Simulation summary

Compound	Space group	Theory	Intensity reflection coefficient at 450 nm [%]	Intensity reflection coefficient at 550 nm [%]	Intensity reflection coefficient at 633 nm [%]	Intensity reflection coefficient at 650 nm [%]
NbPt5	Cmmm	r2SCAN	64	63	62	63
Ca₂MgAu₂ intermetallic	P4/mbm, No. 127	r2SCAN	68	76	76	75